r2SCAN gives tetragonal As2GaNb5 (I4/mcm) a plasma frequency of 3.21 eV, a rms Fermi velocity of 3.77 ×10⁵ m/s, a resistivity times mean free path of 19.6 ×10⁻¹⁶ Ω m², a lowest plasma frequency of 2.96 eV, a highest plasma frequency of 3.65 eV and a resistivity times mean free path along best axis of 15.7 ×10⁻¹⁶ Ω m².
HSE06 gives a tetragonal Co4Sc5Sn(1 1 0) slab (P4/mmm) (8.7 Å thick layer) (remark: doubtful) a magnetic moment of 0.20 μB per atom.